{"formula": "amorphous SiO2/largely crystalline HfO2 with an oxide layer of 10.9×10¹⁴ cations/cm², of which 50% are Ra and 50% are Zr", "xc": "r2SCAN", "remark": "a learned potential made the glass; this method failed its lab check", "change in threshold voltage [V]": -0.946, "added thickness [Å]": 4.781, "relative energy per cation (crystalline oxide = 0) [eV]": -0.462}
{"formula": "a-SiO2/largely crystalline HfO2 stack with a dipole layer of 75% Ti/25% Ge oxide", "xc": "r2SCAN", "remark": "a learned potential made the glass", "change in threshold voltage [V]": -0.078, "added thickness [Å]": 2.517, "relative energy per cation (crystalline oxide = 0) [eV]": 0.253}
{"formula": "a-SiO2/largely crystalline HfO2 stack with a dipole layer of 50% Lu/50% Sc oxide", "xc": "r2SCAN", "remark": "a learned potential made the glass", "change in threshold voltage [V]": -0.151, "added thickness [Å]": 2.299, "relative energy per cation (crystalline oxide = 0) [eV]": 0.236}
{"formula": "amorphous SiO2/largely crystalline HfO2 with an oxide layer of 75% Ca and 25% Sc", "xc": "r2SCAN", "remark": "a learned potential made the glass", "change in threshold voltage [V]": -0.640, "added thickness [Å]": 2.068, "relative energy per cation (crystalline oxide = 0) [eV]": -0.430}
{"formula": "amorphous SiO2/HfO2 with an oxide layer of 50% Nd and 50% Rb", "xc": "r2SCAN", "remark": "a learned potential made the glass", "change in threshold voltage [V]": -1.46, "added thickness [Å]": 2.77, "relative energy per cation (crystalline oxide = 0) [eV]": -1.14}